mercury manganese fluoride (Hg₂MnF₆) (P2₁/c) by r²SCAN+U+rVV10 -> cell volume per atom 12.3 Å^3/atom
barium magnesium antimonide (Ba₂MgSb₂) (Ibam) by r²SCAN+rVV10 -> single-crystal elastic constant C11 52.2 GPa, single-crystal elastic constant C12 27.2 GPa, single-crystal elastic constant C13 21.5 GPa, single-crystal elastic constant C22 65.6 GPa, single-crystal elastic constant C23 14.3 GPa, single-crystal elastic constant C33 68.9 GPa
zinc oxide (0001) contacted by platinum ditelluride by r2SCAN meta-GGA -> interface energy 1.12 J/m2
TaRh₂ intermetallic (I4₁/amd) by r2SCAN meta-GGA -> worst-axis ρ_0λ 30.2 ×10⁻¹⁶ Ω m²